| Crystal | Space group | Method | Result |
|---|---|---|---|
| monoclinic Sc6AsP2Sb3 | C2/m, no. 12 | SevenNet-l3i5 (machine-learned potential) | unit cell volume (24 atoms) 534.5 Å³ |
| monoclinic Al3PAs2 | C2, no. 5 | r2SCAN | unit-cell volume (24 atoms) 529.7 Å³ |
| half-Heusler LuPtBi | - | PBEsol | cell volume (Z = 4) 284.9 Å³ |
| Zr2CS MAX phase | P63/mmc, no. 194 | PET-MAD-S 1.6 (machine-learned potential) | conventional cell volume (Z = 2) 124.4 Å³ |
| orthorhombic KTaP2O6(P2O7) | P212121, no. 19 | r2SCAN | unit cell volume 1075 Å³; number of atoms in the cell 76; volume per atom 14.14 Å³ |
| orthorhombic IrGe2 | Pnnm, no. 58 | PBEsol | unit cell volume (Z = 2) 101.6 Å³ |
| trigonal InAl2AsBi2 | P3m1, no. 156 | r2SCAN | cell volume 185.2 Å³; number of formula units Z 1; volume per atom 30.87 Å³ |
| cubic Nb6VPt | Pm-3, no. 200 | r2SCAN | unit-cell volume 138.0 Å³; number of formula units Z 1 |